Simulation summary

ordered Cs$_{0.5}$K$_{0.5}$Bi$_2$ (space group P6$_3$mc) / DFT-r2SCAN / net spin moment 0.00 μB per atom
Ca$_2$LaPTe$_2$ (space group P$\bar{3}$m1) / r2SCAN+rVV10 / net spin moment 0.00 μB per atom
Hf$_3$ZnN (hafnium zinc nitride) (space group Pm$\bar{3}$m) / DFT-PBE / net spin moment 0.00 μB per atom
CaFe$_3$Ru$_4$O$_{12}$ (calcium iron ruthenium oxide) (space group Im$\bar{3}$) / PBE+U / net spin moment 0.20 μB per atom
Y-U-Pb compound YUPb$_6$ (space group P4/mmm) / DFT-r2SCAN / net spin moment 0.00 μB per atom
TaTcO4Cl4 (space group Cmm2) / r2SCAN+rVV10 / net spin moment 0.00 μB per atom
NiTi(BO$_3$)$_2$ (space group R$\bar{3}$) / r2SCAN+U / net spin moment 0.00 μB per atom
WBeB (tungsten beryllium boride) (space group P6$_3$/mmc) / DFT-PBE / net spin moment 0.00 μB per atom
Ni3S2 (space group R32) / DFT-r2SCAN / net spin moment 0.00 μB per atom
LaCN$_2$ (space group R$\bar{3}$m) / r2SCAN+rVV10 / net spin moment 0.00 μB per atom
NaZnSb (space group Pnma) / DFT-r2SCAN / net spin moment 0.00 μB per atom
PbSi$_2$O$_5$ (space group Pmn2$_1$) / r2SCAN+rVV10 / net spin moment 0.00 μB per atom
Pd$_5$HgP (palladium mercury phosphide) (space group P4/mmm) / DFT-PBEsol / net spin moment 0.00 μB per atom
ScNi$_3$CuH$_4$ (scandium nickel copper hydride) (space group Cm) / DFT-r2SCAN / net spin moment 0.00 μB per atom
HgBe2O3 (space group Cmmm) / DFT-r2SCAN / net spin moment 0.00 μB per atom
BeSc2S4 (space group P-3m1) / DFT-r2SCAN / net spin moment 0.00 μB per atom
Y$_2$ScOsC$_4$ (yttrium scandium osmium carbide) (space group Immm) / DFT-r2SCAN / net spin moment 0.00 μB per atom
Rh-Pd-Cu-Sn compound RhPdCuSn (space group F$\bar{4}$3m) / DFT-r2SCAN / net spin moment 0.00 μB per atom
ordered Mg$_{0.8}$Zn$_{0.2}$O (space group I4/m) / DFT-r2SCAN / net spin moment 0.00 μB per atom
RbNaSO$_4$ (space group I$\bar{4}$) / r2SCAN+rVV10 / net spin moment 0.00 μB per atom
Li$_9$(CN$_2$)$_4$(N$_3$) (space group I$\bar{4}$) / DFT-r2SCAN / net spin moment 0.00 μB per atom
NdNiAl (space group P-62m) / DFT-PBEsol (remark: 4f moments left out) / net spin moment 0.00 μB per atom; vs lab value: saturation moment per atom 0.533 μB (Fe2P type, printed per rare-earth atom)
AgYCl$_6$ (silver yttrium chloride) (space group C2) / r2SCAN+rVV10 / net spin moment 0.00 μB per atom
NbWO$_5$(ClO$_2$) (space group P1) / r2SCAN+rVV10 / net spin moment 0.00 μB per atom